Simulation summary

* CsNaO [P213]: PBEsol magnetic moment 0.00 μB per formula unit
* Zr₄C₃H₂ [R-3m, rhombohedral]: r2SCAN net magnetic moment 0.00 μB per formula unit
* AuCo₂Ti₃ [P4/mmm, tetragonal]: r2SCAN net magnetic moment 2.59 μB/formula unit
* PtNiKGe₂ [F222, orthorhombic]: r2SCAN net moment 0.00 μB/formula unit
* Tl₄SrLi [Cmcm, orthorhombic]: r2SCAN magnetic moment per formula unit 0.00 μB
* Ir₂GaO₆ [P321, trigonal]: r2SCAN (remark: the magnetic order is undecided) magnetic moment per formula unit 0.00 μB
* Bi₃Pd₂Te [P-3m1, trigonal]: r2SCAN+rVV10 magnetic moment 0.00 μB/formula unit
* Zr₇B₃ [R-3m, rhombohedral]: r2SCAN total magnetic moment 0.18 μB/formula unit
* FeK₄O₃ [R3, rhombohedral]: r2SCAN+rVV10 magnetic moment 4.0 μB/formula unit
* Co₁₂Sc₂P₇ [P-6, hexagonal]: PBE net magnetisation 4.87 μB per formula unit
* Al₂CuCo₂IrMn₂ [Fmm2, orthorhombic]: PBEsol (remark: another spin order may be lower) total magnetic moment per formula unit 8.20 μB
* WTe₂I [Pmmn, orthorhombic]: r2SCAN+rVV10 total spin moment per formula unit 0.00 μB
* Si₁₃F₄₂ [Pm, monoclinic]: HSE06 total spin moment per formula unit 0.00 μB
* ZnRu₅Si₄ [R-3m, rhombohedral]: r2SCAN total magnetic moment per formula unit 0.00 μB
* PtNiCl₆ [R-3, rhombohedral]: r2SCAN+U (remark: the magnetic order is undecided) total spin moment 2.0 μB/formula unit
* A15 niobium-germanium [Pm-3n, cubic]: LAK total magnetic moment per formula unit 0.70 μB